{"formula": "La₂₄V₇O₄₅(BO₃)", "sg": "P1", "xc": "HSE", "unit cell volume [Å³]": 1269, "number of formula units Z": 1}
{"formula": "NbAuSn₂", "sg": "P3₁", "xc": "r²SCAN", "unit cell volume (36 atoms) [Å³]": 757.8}
{"formula": "RbGaH₄", "sg": "F-43m", "xc": "LDA", "unit cell volume [Å³]": 371.8, "number of atoms in the cell": 24, "volume per atom [Å³]": 15.49}
{"formula": "Ta₈Nb₃W₂", "sg": "P-1", "xc": "r²SCAN", "unit cell volume (13 atoms) [Å³]": 229.4}